FeIr2Ge [Fm-3m] by PBEsol (remark: another spin order may be lower) → magnetic moment per formula unit 3.61 μB